DFT results

[r²SCAN] hexagonal As2Cr3Fe3Ge (space group P-62m): As NQCC (absolute value) = 17.3 MHz, position of the highest-frequency peak in the arsenic NQR spectrum = 8.67 MHz
[r2SCAN shifted to the HSE06 gap] CaYAsS (space group R3m): calculated absorption onset relative to the band gap = 0.80 eV, E_onset (direct absorption, α = 10/μm) = 2.17 eV, α_dir(589 nm) = 8.7 per μm, maximum theoretical PV efficiency for a 0.5-micrometer-thick absorber (direct absorption only) = 12.2 %